Calculated properties

- Sc7Mg5 in Cm: DFT-r2SCAN unit cell volume (Z = 2) 577.7 Å³
- β-In2Se3 in R-3m: rev-vdW-DF2 unit-cell volume (hexagonal axes, Z = 3) 382.2 Å³
- Cu2ZnSiTe3S in Cm: DFT-r2SCAN cell volume 386.7 Å³, number of formula units Z 2, volume per atom 24.17 Å³
- SiGe in P63/mmc: DFT (LDA) cell volume 68.92 Å³, number of formula units Z 2, volume per atom 17.23 Å³
- layered LiCoO2: PET-OMAD-S (machine-learned potential) unit cell volume (hexagonal axes) 94.68 Å³, number of formula units Z 3
- CrBO3 in R-3c: r2SCAN+U conventional cell volume (hexagonal axes, 30 atoms) 260.4 Å³
- Ru2Rh in C2/c: PET-OMat-S (machine-learned potential) unit-cell volume 166.1 Å³, number of formula units Z 4
- Ba2ScIrO6 in Fm-3m: DFT-r2SCAN volume of the unit cell (Z = 4) 540.4 Å³, volume per atom 13.51 Å³
- C12H10Cl2ZnN2O4 in P-1: r2SCAN+D3(BJ) unit-cell volume (Z = 1) 319.0 Å³, volume per atom 10.29 Å³
- (C2H5ON)(As4O6) in C2: HSE06+D3 unit-cell volume 1005 Å³, number of formula units Z 4
- YGa2 in P6/mmm: HSE06+D3 unit cell volume 59.82 Å³, number of formula units Z 1, volume per atom 19.94 Å³
- In5AlP6 in Pmm2: DFT-r2SCAN cell volume (12 atoms) 297.5 Å³, volume per atom 24.79 Å³
- KFeCl4 in P21/c: DFT-r2SCAN volume of the unit cell 706.6 Å³, number of formula units Z 4, volume per atom 29.44 Å³
- Cs3Ag2Ge2Cl9 in Cm: DFT-r2SCAN volume of the unit cell 971.5 Å³, number of atoms in the cell 32
- RuCo2Ni in Cm: PET-OMat-S (machine-learned potential) cell volume V 92.96 Å³, number of formula units Z 2
- InS in Pnnm: MACE-MPA-0 (machine-learned potential) unit-cell volume (8 atoms) 199.4 Å³
- Eu3InO in Pm-3m: DFT-r2SCAN unit cell volume 127.4 Å³, number of formula units Z 1
- PdZnSb2 in P-3m1: SevenNet-l3i5 (machine-learned potential) unit cell volume 88.39 Å³, number of atoms in the cell 4
- InGa6N7 in R3: MACE-MPA-0+D3(BJ) (machine-learned potential) volume of the conventional unit cell (hexagonal axes, 42 atoms) 500.8 Å³
- AgVO3 in I41md: r2SCAN+rVV10 cell volume V 491.6 Å³, number of formula units Z 8
- Ba2SbI in R-3m: optB86b-vdW unit cell volume (hexagonal axes, Z = 3) 535.2 Å³
- MnAl12 in Im-3: DFT-r2SCAN volume of the unit cell (Z = 2) 414.7 Å³
- Lu7Ni2 in C2/c: DFT-PBE conventional cell volume (36 atoms) 889.6 Å³, volume per atom 24.71 Å³
- Rh5Co in Cmmm: SevenNet-0 (machine-learned potential) volume of the unit cell (12 atoms) 164.2 Å³
- Pb(SCN)Cl in Pnma: DFT-r2SCAN conventional cell volume (20 atoms) 421.8 Å³
- rock-salt NbC in Fm-3m: DFT-PBE cell volume 89.70 Å³, number of formula units Z 4
- ordered Hf0.5Zr0.5O2 in R-3m: MACE-MPA-0 (machine-learned potential) unit cell volume (hexagonal axes, 18 atoms) 200.9 Å³
- Li2MgGeSe3S in P1: PET-OMAD-S (machine-learned potential) cell volume V (8 atoms) 184.7 Å³
- Sc6YGaN8 in P-1: DFT-PBEsol (remark: doubtful: it relaxed to a cell whose proportions differ from the given one's by over 8%) volume of the unit cell (Z = 1) 182.8 Å³
- Ag2CaSiTe4 in I-42m: DFT-PBEsol unit cell volume 509.6 Å³, number of formula units Z 2
- ordered Li0.5Na0.5TaO3 in Amm2: SevenNet-0 (machine-learned potential) unit cell volume (20 atoms) 252.7 Å³
- Ca2InO3Cl in P4/nmm: MACE-MPA-0+D3(BJ) (machine-learned potential) unit cell volume (Z = 2) 225.7 Å³